compound; space group; case; theory; work function φ [eV]
triclinic Ag₂CuAsO₄; P1, No. 1; (112) slab, terminated by half a layer of O, with O, O and O beneath; DFT (r2SCAN); 5.74